Task: estimate the r²SCAN result for Co$_4$Se$_5$S$_3$ [R3, no. 146].
Answer: conventional cell volume (hexagonal axes) 547.5 Å³ and number of atoms in the cell 36

Task: estimate the LDA result for CsRbSnCl6 [F-43m].
Answer: cell volume 972.9 Å³ and number of atoms in the cell 36